First-principles data

* monoclinic As2PTe3 (Cm, No. 8): r2SCAN+D3(BJ) volume of the conventional unit cell (Z = 8) 1260 Å³
* Cd4ZnSeTe4 (I-4m2): PBEsol+D3(BJ) cell volume V 611.2 Å³, number of formula units Z 2, volume per atom 30.56 Å³
* trigonal RePt3B (P-3m1, No. 164): GGA-PBEsol unit cell volume 131.9 Å³, number of formula units Z 2
* sanmartinite (zinc tungstate): GGA-PBE unit cell volume 136.8 Å³, number of formula units Z 2